DFT results

formula, space group, functional, result
Ga2PAs, "Pmn21, no. 31", PET-OMAD-S (machine-learned potential), unit cell volume 170.7 Å³; number of formula units Z 2
AlSe, "P63/mmc, no. 194", HSE06+D3, unit cell volume (8 atoms) 191.0 Å³
NaAu(IO3)4, "P1, no. 1", PBE, unit cell volume 308.2 Å³; number of formula units Z 1
MgCd2Hg2Se5, I-4m2, PET-OMat-S (machine-learned potential), unit cell volume 593.0 Å³; number of formula units Z 2
Li2SrSnTe4, "I-42m, no. 121", r²SCAN, unit cell volume 518.2 Å³; number of formula units Z 2
CaIn2Ge2, "P-3m1, no. 164", PBEsol, unit cell volume (5 atoms) 122.1 Å³
AgSbTe2, C2/m, PBEsol, unit cell volume (Z = 2) 216.2 Å³
KTlRuF6, "F-43m, no. 216", SevenNet-l3i5 (machine-learned potential), unit cell volume 648.2 Å³; number of formula units Z 4; volume per atom 18.01 Å³